First-principles data

formula; symmetry; system; method; remark; result; experiment
MgAlGaSe4; P222; 3 + 3 superlattice; HSE; -; "density 4.087 g/cm³; ⟨dNN⟩ 2.438 angstrom; unit-cell edge length a 5.474 angstrom; b-axis length 5.934 angstrom; unit-cell edge length c 16.39 angstrom; mean nearest-neighbour (NN) distance of aluminum for a coordination number of 4 2.408 angstrom"; -
orthorhombic CaAuIn; No. 62; -; r²SCAN; -; "density 8.15 g/cm³; ΔE vs. competing phases -44 meV per atom; cohesive energy 3.40 eV/atom; N(EF) 0.38 per eV per atom"; -
tetragonal BeSi₂As₂; No. 119; -; r²SCAN; -; "density 3.72 g/cm³; cohesive energy 3.99 eV/atom"; -
Ti-Hf-Nb-O glass (cation ratio Ti:Hf:Nb = 53:38:9); -; -; r²SCAN+rVV10; a learned potential made the glass; "density 6.188 g/cm³; elastic modulus (E) 134.876 GPa; mean number of nearest neighbours around a cation 5.960; mean bond distance 2.013 angstrom; formation energy -3.414 eV/atom"; -
orthorhombic Sr₃In₂P₄; No. 58; -; r²SCAN+rVV10; -; "density 4.27 g/cm³; ΔE vs. competing phases -12 meV per atom; cohesive energy 3.84 eV/atom"; density 4.28 g/cm³ (orthorhombic, X-ray density)
tetragonal HfZrTi₂V₂Ru₂; No. 115; -; GGA-PBEsol; not the ground state; "density 8.790 g/cm³; ⟨dNN⟩ 2.733 angstrom; unit-cell edge length a 4.472 angstrom; unit-cell edge length c 6.322 angstrom; mean distance between the vanadium site and the 8 closest atoms 2.738 angstrom"; -
amorphous Al86Ti14 oxide; -; -; r²SCAN+rVV10; a learned potential made the glass; density 3.34 g/cm³; -
tetragonal LiV₂Co₂Pd₇; No. 123; -; GGA-PBEsol; -; "density 10.15 g/cm³; ΔE vs. competing phases 55 meV per atom; N(EF) 0.83 per eV per atom"; -
cubic Cs₃BiSe₃; No. 198; -; r²SCAN+rVV10; -; "density 4.79 g/cm³; ΔE vs. competing phases -57 meV per atom; cohesive energy 3.01 eV/atom"; -
monoclinic NiSn₂Te₃; No. 8; -; r²SCAN+rVV10; -; "density 6.77 g/cm³; ΔE vs. competing phases 33 meV per atom; cohesive energy 3.47 eV/atom; N(EF) 0.37 per eV per atom"; -
perovskite YTiO3; Pnma; -; r²SCAN+U; -; "density 5.28 g/cm³; ΔE vs. competing phases -42 meV per atom"; -
monoclinic Bi₅Ga₂O₁₂; No. 12; -; r²SCAN; -; density 8.91 g/cm³; -
GaN; R3m; -; r²SCAN; -; "density 6.11 g/cm³; ΔE vs. competing phases -643 meV per atom; cohesive energy 4.47 eV/atom"; GaN (P63mc): density 6.1 g/cm³ (298 K), cohesive energy 204.8 kcal/mol
Te-Se-Ge glass (11 at.% Se and 6 at.% Ge, balance Te); -; -; r²SCAN+rVV10; a learned potential made the glass; density 5.55 g/cm³; -
cubic Sr₃HgN; No. 221; -; r²SCAN; -; "density 5.52 g/cm³; ΔE vs. competing phases 30 meV per atom; cohesive energy 2.74 eV/atom; N(EF) 0.05 per eV per atom"; -
orthorhombic Cu₃TlS₆; No. 65; -; GGA-PBEsol; -; "density 5.367 g/cm³; ⟨dNN⟩ 2.340 angstrom; unit-cell edge length c 3.757 angstrom; mean distance between the thallium site and the 8 closest atoms 2.849 angstrom"; -
monoclinic C₂₆H₂₀N₂; No. 5; -; r²SCAN+rVV10; -; density 1.36 g/cm³; -
La-Hf-O glass (cation ratio La:Hf = 54:46); -; -; r²SCAN+rVV10; a learned potential made the glass; "density 7.439 g/cm³; elastic modulus (E) 96.316 GPa; mean number of nearest neighbours around a cation 6.477; mean bond distance 2.319 angstrom; formation energy -3.743 eV/atom"; -
RuAgZn2; P4/mmm; -; r²SCAN; -; "density 9.963 g/cm³; ⟨dNN⟩ 2.646 angstrom; unit-cell edge length a 4.158 angstrom; unit-cell edge length c 3.274 angstrom; mean distance between the silver site and the 12 closest atoms 2.744 angstrom"; -
hexagonal LaCo₃GeC; No. 191; -; r²SCAN; -; "density 8.50 g/cm³; ΔE vs. competing phases 134 meV per atom; cohesive energy 5.13 eV/atom; N(EF) 0.27 per eV per atom"; -
tetragonal PbHg₁₀Ge₄Te₂₀; No. 82; -; r²SCAN+rVV10; -; "density 7.25 g/cm³; ΔE vs. competing phases 26 meV per atom; cohesive energy 2.32 eV/atom"; -
monoclinic YIn₃O₃; No. 11; no spin; r²SCAN; -; "density 6.36 g/cm³; cohesive energy 4.85 eV/atom; N(EF) 0.105 per eV per atom"; -
LaTi3VN5; Pmmn; no spin; r²SCAN; -; "density 6.17 g/cm³; cohesive energy 6.32 eV/atom; N(EF) 0.416 per eV per atom"; -
hexagonal Mo₃Ir₃Pd; No. 176; -; r²SCAN+rVV10; -; "density 15.75 g/cm³; cohesive energy 6.62 eV/atom; N(EF) 0.82 per eV per atom"; -
orthorhombic YSe₂F; No. 63; -; r²SCAN+rVV10; -; "density 5.26 g/cm³; ΔE vs. competing phases 285 meV per atom; cohesive energy 4.82 eV/atom"; -
monoclinic Zn₄Sn₂SeS₃Cl₈; No. 13; -; r²SCAN; -; "density 3.36 g/cm³; ΔE vs. competing phases 32 meV per atom; cohesive energy 2.95 eV/atom"; -
glassy Ta-Ni-B-W (26 at.% Ni, 22 at.% B and 14 at.% W, balance Ta); -; -; r²SCAN; a learned potential made the glass; density 14.0 g/cm³; -
orthorhombic Mn₃Pd₃Au₂; No. 65; -; r²SCAN; -; "density 11.76 g/cm³; ΔE vs. competing phases 12 meV per atom; cohesive energy 4.04 eV/atom; N(EF) 0.20 per eV per atom"; -
tetragonal K₄W₂OCl₁₀; No. 139; -; r²SCAN+U+rVV10; -; "density 3.40 g/cm³; ΔE vs. competing phases -20 meV per atom"; -
amorphous Si69P21Sr10 oxide; -; -; r²SCAN+rVV10; a learned potential made the glass; "density 2.542 g/cm³; elastic modulus (E) 56.061 GPa; mean number of nearest neighbours around a cation 4.244; mean bond distance 1.747 angstrom; formation energy -2.854 eV/atom"; -
tetragonal CaZn₈; No. 139; -; r²SCAN; elastically unstable; density 6.39 g/cm³; -
Ga-Zn-W-O glass (cation ratio Ga:Zn:W = 46:37:17); -; -; r²SCAN+rVV10; a learned potential made the glass; density 5.66 g/cm³; -